Simulation summary

Task: estimate the r²SCAN result for AlRh4Nb (space group F-43m) (with the lattice vectors of NbCo4Al).
Answer: polycrystalline Poisson's ratio ν (Hill average) 0.369, longitudinal sound velocity v_l (polycrystalline) 8.421 km/s, transverse wave speed c_T in a polycrystalline solid 3.833 km/s and Debye temperature Θ_D from the average sound velocity 563.9 K